First-principles data

LaNiO₃ (No. 74)
functional: HSE06
computed bandgap E_g for a single spin orientation: 3.74 eV

Mn₃O₅F (No. 2)
functional: HSE06
computed bandgap E_g for a single spin orientation: 3.43 eV

Cu₂MgGaS₄ (No. 121)
functional: HSE06
computed bandgap E_g for a single spin orientation: 3.08 eV

Rb₃Ag₂CrBr₉ (No. 164)
functional: HSE06
computed bandgap E_g for a single spin orientation: 1.60 eV

Cs6VF12 (R-3)
functional: HSE06
computed bandgap E_g for a single spin orientation: 2.93 eV

Rb₄K₃F₈ (No. 12)
functional: HSE06
computed bandgap E_g for a single spin orientation: 7.76 eV

CaCo(PO₄)₂ (No. 12)
functional: HSE06
computed bandgap E_g for a single spin orientation: 2.84 eV

V2Te3 (P21/m)
functional: HSE06
computed bandgap E_g for a single spin orientation: 0.46 eV

RbFeTc₂O₈ (No. 164)
functional: HSE06
computed bandgap E_g for a single spin orientation: 4.21 eV

PbLaFe₂O₆ (No. 44)
functional: HSE06
computed bandgap E_g for a single spin orientation: 2.04 eV

K3AgMn2Br9 (P-3m1)
functional: HSE06
computed bandgap E_g for a single spin orientation: 4.63 eV

La₈CuMn₇O₂₄ (No. 221)
functional: HSE06
computed bandgap E_g for a single spin orientation: 3.31 eV

Cs2Cu3FeF12 (C2/m)
functional: HSE06
computed bandgap E_g for a single spin orientation: 4.06 eV

Eu₅Mn₂O₁₂ (No. 12)
functional: HSE06
computed bandgap E_g for a single spin orientation: 4.22 eV

Mg₂CrTiN₄ (No. 10)
functional: HSE06
computed bandgap E_g for a single spin orientation: 1.90 eV

Sr₂ZnNbO₆ (No. 12)
functional: HSE06
computed bandgap E_g for a single spin orientation: 5.44 eV

Ra₂NdPtO₆ (No. 225)
functional: HSE06
remark: 4f levels left out
computed bandgap E_g for a single spin orientation: 4.17 eV

Ni₂O(PO₄) (No. 141)
functional: HSE06
computed bandgap E_g for a single spin orientation: 4.74 eV